Simulation summary

crystal & space group & system & method & cell volume per atom [Å³/atom] \\
\hline
CaLaZn & I4mm & +0.8% uniaxial strain along [100] & DFT-PBEsol & 29 \\
monoclinic Tl3CsF6 & P2_1/c & - & DFT-r2SCAN & 22 \\